Computed values

| Compound | Space group | System | Functional | Remark | Result | experiment |
|---|---|---|---|---|---|---|
| Lu4C3 | I-43d | - | r2SCAN meta-GGA | - | calculated density 11.16 g/cm^3; ΔE vs. competing phases -8 meV/atom; cohesive energy (E_coh) 6.24 eV atom⁻¹ | - |
| amorphous Si–P–B–O (25 at.% Si, 5.3 at.% P, 2.6 at.% B and 67.1 at.% O) | - | - | r²SCAN+rVV10 | a learned potential made the glass | mass density (ρ) 2.245 g/cm^3; modulus of elasticity 53.639 GPa; cation coordination number (mean) 3.944; average bond length d_avg 1.593 Å; formation energy E_f -2.795 eV atom⁻¹ | - |
| AlC4W2Zr | C2/m | - | r2SCAN meta-GGA | - | calculated density 10.31 g/cm^3; average distance from each atom to its closest neighbor 2.164 Å; a-axis lattice constant 10.61 Å; b lattice parameter 3.087 Å; lattice parameter c 5.319 Å; β angle of the conventional unit cell 99.28 ° | - |
| amorphous GeTeSe (atomic ratio Ge:Te:Se = 29:6:65) | - | - | r²SCAN+rVV10 | a learned potential made the glass | mass density (ρ) 4.297 g/cm^3; modulus of elasticity 16.112 GPa; mean coordination number ⟨r⟩ 2.590; average bond length d_avg 2.401 Å; formation energy E_f -0.166 eV atom⁻¹ | - |
| Al4FeNd | Pmma | NM calculation | r2SCAN meta-GGA | - | calculated density 4.82 g/cm^3; Fermi-level density of states 0.469 per eV per atom | - |
| hcp Zn | P63/mmc | no spin | r²SCAN+rVV10 | - | calculated density 7.73 g/cm^3; cohesive energy (E_coh) 1.67 eV atom⁻¹; Fermi-level density of states 0.175 per eV per atom | Zn (P63/mmc): cohesive energy = 131 kJ/mol; Zn (distorted hcp, P63/mmc): density = 7.14 g/cm³ (298 K) |
| Al7As7Ga6MoNSb6 | R3 | - | r²SCAN+rVV10 | - | calculated density 4.87 g/cm^3; ΔE vs. competing phases 220 meV/atom; cohesive energy (E_coh) 3.61 eV atom⁻¹ | - |
| CdCu2GeSeTe3 | Cm | - | r2SCAN meta-GGA | - | calculated density 5.91 g/cm^3; ΔE vs. competing phases 23 meV/atom; cohesive energy (E_coh) 3.03 eV atom⁻¹ | - |